Calculated properties

[r2SCAN+rVV10] Tl(0001) on Ti5Si3(10−10): work of separation = 1.42 J/m², work of adhesion (at most twice the metal's surface energy) = 0.94 J/m², contact angle = 0 degrees, spacing = 2.31 Å
[DFT (r2SCAN)] LiTaO3 (lithium tantalate) [R-3c] (remark: has imaginary modes; without LO-TO splitting): top optical phonon = 917 cm⁻¹
[DFT (r2SCAN)] TiNbCrMn [F-43m]: states at the Fermi level per eV per atom of its element (Ti 3d) = 0.87, states at the Fermi level per eV per atom of its element (Nb 4d) = 0.49, states at the Fermi level per eV per atom of its element (Cr 3d) = 1.14, states at the Fermi level per eV per atom of its element (Mn 3d) = 0.70
[r2SCAN+rVV10] CuInHfTe2Se [Cmcm]: gap slope with pressure = -142 meV/GPa, calculated gap slope with log volume = 5.70 eV, calculated least direct gap slope with log volume = 5.70 eV, hydrostatic bulk modulus = 40.0 GPa
[hybrid DFT (HSE06)] BaLa2TiO6 [C2/m]: calculated smallest direct gap = 4.644 eV
[DFT (r2SCAN)] diamond-cubic germanium, pair made of arsenic at a substitutional site and arsenic at a substitutional site (AsGe–AsGe): lowest energy found relative to the nearest pair (charge +2, 4.01 Å apart) = -0.31 eV, lowest energy found relative to the nearest pair (charge +2, 4.71 Å apart) = -0.35 eV, lowest energy found relative to the nearest pair (charge +2, 5.68 Å apart) = -0.38 eV
[r2SCAN+rVV10] Cd3BeTe4 [I-42m], temp. 300 K: frequency below which heat is carried (50%) = 25 cm-1, frequency below which heat is carried (90%) = 62 cm-1
[DFT (r2SCAN)] perovskite YTiO3 [Pnma], Sc substituting for Y, 1 in 8: substitution energy = 0.66 eV
[DFT (r2SCAN)] TaNb2Mo2 [I4/mmm]: shear modulus = 63 GPa, Young's modulus = 172 GPa
[hybrid DFT (HSE06)] BaNiAtO6 [C2]: calculated least direct gap = 2.21 eV, calculated band gap with spin-orbit coupling = 2.21 eV
[DFT (r2SCAN)] RuIr5B4 [C2/m]: elastic constant (C11) = 514 GPa, elastic constant (C12) = 196 GPa, elastic constant (C13) = 254 GPa, elastic constant (C22) = 556 GPa, elastic constant (C23) = 181 GPa, elastic constant (C33) = 495 GPa
[DFT (r2SCAN)] Y2Au4Ga3Al [P-4m2]: states at the Fermi level per eV per atom of its element (Y 4d) = 0.84, states at the Fermi level per eV per atom of its element (Au 5d) = 0.11, states at the Fermi level per eV per atom of its element (Ga 4s) = 0.050, states at the Fermi level per eV per atom of its element (Ga 4p) = 0.43, states at the Fermi level per eV per atom of its element (Al 3p) = 0.31
[hybrid DFT (HSE06)] YAl7N8(021) slab [Cm], top layer Al4N3, then N, from the bulk band edges: surface ionization energy = 6.43 eV
[DFT (r2SCAN)] NiZnGa2 [Cmcm]: mean Bader charge (Ni) = -0.56 e, mean Bader charge (Zn) = 0.27 e, mean Bader charge (Ga) = 0.15 e
[PBEsol+U] Mg2NiO3 [Immm]: static permittivity = 10.8
[DFT (r2SCAN)] Pd6AuZn [C2/m]: resistivity times mean free path along worst axis = 16.3 ×10⁻¹⁶ Ω m²
[DFT (PBEsol)] Y2TiNbGe2 [P-4m2] (remark: doubtful: two programs disagree under PBEsol): net moment = 0.10 μB per atom
[HSE06 with spin–orbit coupling] alpha-triphosphorus pentanitride [C2/c], positive charge carriers (holes): Seebeck coefficient at 600 K (doping 1e+18 per cm³) = 595 μV/K, Seebeck coefficient at 600 K (doping 1e+19 per cm³) = 398 μV/K, Seebeck coefficient at 600 K (doping 1e+20 per cm³) = 211 μV/K
[r2SCAN+rVV10] film of SnO2(101) [P42/mnm] on CaPdF6(11-20) [R-3]: work of separation = 0.98 J/m², shortest distance across = 2.14 Å, interface dipole = -0.60 eV
[r2SCAN+U] CrTiSnO6 [P42nm]: quadrupole coupling size (Ti) = 18.0 MHz, highest NQR line (Ti) = 3.82 MHz, field gradient Vzz (Sn) = 5.07 ×10²¹ V/m², field gradient's asymmetry (Sn) = 0.07
[r2SCAN+rVV10] C22H8I2O2 [P21/c]: energy above hull = 214 meV/atom, cohesive energy = 5.81 eV/atom, density = 2.43 g/cm³, formation energy with spin-orbit coupling = -0.016 eV/atom
[DFT (r2SCAN)] Ca4YO(BO3)3 (yttrium calcium oxyborate) [Cm]: static permittivity = 10.2 [observed: static permittivity 12 (single crystal, 298 K, 22 component)]
[DFT (r2SCAN)] Li4SnS4 (lithium orthothiostannate) [Pnma]: highest phonon frequency = 475 cm-1, highest longitudinal phonon frequency at gamma = 475 cm-1, mean phonon frequency = 241 cm-1, Debye temperature of the mean phonon frequency = 462 K, widest phonon gap = 0 cm-1, zero point energy = 44.8 meV/atom
[DFT (r2SCAN)] Sc10RuPd3 [P63/mmc]: states at the Fermi level = 1.13 per eV per atom